Simulation summary

Sr3SiO5 (space group I4/mcm) by r2SCAN -> unit-cell volume 510.1 Å³, number of formula units Z 4, volume per atom 14.17 Å³
BaTi10Tc8Ge2 (space group P4/nmm) by r2SCAN -> unit-cell volume 737.9 Å³, number of formula units Z 2, volume per atom 17.57 Å³
C9H7N3 (space group P-1) by r2SCAN+rVV10 -> volume of the conventional unit cell 384.2 Å³, number of formula units Z 2
CuZnGaS3 (space group P21) by r2SCAN -> volume of the conventional unit cell (Z = 4) 454.3 Å³